Simulation summary

Crystal & Space group & Case & Method & Remark & Result \\
\hline
As$_2$Ca$_2$Mn & Cmc2$_1$ & - & r²SCAN & - & manganese 3d occupation number per atom 5.5; centre of gravity of the occupied Mn 3d states with respect to the top of the valence band -2.73 eV; arsenic 4s occupation number per atom 1.8; centre of gravity of the occupied As 4s states with respect to the top of the valence band -9.91 eV; arsenic 4p occupation number per atom 4.8; centre of gravity of the occupied As 4p states with respect to the top of the valence band -1.73 eV \\
a-GeO$_2$ & - & Co$_\text{Ge}$ & HSE06 & this method failed its lab check; a learned potential made the glass & σ[ε(+1/0)] over sites, level referenced to the VBM 0.46 eV; σ[ε(0/-1)] over sites, level referenced to the VBM 0.15 eV; σ[ε(-1/-2)] over sites, level referenced to the VBM 0.41 eV \\
HfIr$_6$Ta & Fm$\bar{3}$m & - & the RPA on formation and cohesion (on r²SCAN's orbitals) & - & formation energy from exact exchange plus RPA correlation (EXX+RPA) -0.80 eV atom⁻¹; cohesive energy in the random-phase approximation 8.04 eV atom⁻¹ \\
Ni3RhGe2 & Pmc21 & - & r²SCAN & - & ⟨q$_{Bader}$⟩(Ni) -0.03 e; ⟨q$_{Bader}$⟩(Rh) -0.31 e; ⟨q$_{Bader}$⟩(Ge) 0.20 e \\